When intermetallic Lu<sub>3</sub>PtAu<sub>2</sub>Sn<sub>3</sub> (space group Imm2, #44) is calculated with r2SCAN meta-GGA, the r2SCAN square-wire resistivity ρ (w = 8 nm, T = 300 K) is 55.2 uOhm cm.